First-principles data

At the PBEsol level, B2 TiPt (space group Pm-3m) shows a unit cell volume (Z = 1) of 30.96 Å³. At the PET-OMat-S (machine-learned potential) level, beta-Nb2N (space group P-31m) shows a unit cell volume of 124.2 Å³, a number of atoms in the cell of 9 and a volume per atom of 13.80 Å³. According to r2SCAN+rVV10, B3N2Sb (space group R32) has a unit cell volume (hexagonal axes, 36 atoms) of 524.1 Å³ and a volume per atom of 14.56 Å³. At the r2SCAN level, SrPt4Si4 (space group I422) shows a unit cell volume (Z = 2) of 326.5 Å³.